First-principles data

Mo3ReS8 (Pmm2, #25) was studied in rVV10, where its cell volume V (Z = 1) equals 221.6 Å³.

Within DFT-PBEsol, CdBe5S4Te2 (P3m1) is found to have a volume of the unit cell of 220.3 Å³, a number of atoms in the cell of 12 and a volume per atom of 18.36 Å³.

Within DFT-PBEsol, Bi3SbTe3 (P2_1/m, #11) is found to have a conventional cell volume (14 atoms) of 488.7 Å³ and a volume per atom of 34.90 Å³.

Pm4N2Se3 (C2/m, #12) was studied in r2SCAN+rVV10, where its unit cell volume (18 atoms) equals 443.5 Å³.